[r²SCAN] La3Pd2Pt2Ge4 in Immm: lightness (L*) = 68, CIELAB red-green coordinate a* = 3, CIE 1976 b* coordinate = 0.00, chroma in the CIE L*a*b* colour space = 3
[HSE] non-crystalline Zr2Al2O7, substitutional yttrium impurity at the zirconium site (YZr) (remark: this method failed its lab check; a learned potential made the glass; the carrier often lies away from the defect): σ of ε(0/-1) − E_VBM over sites = 0.22 eV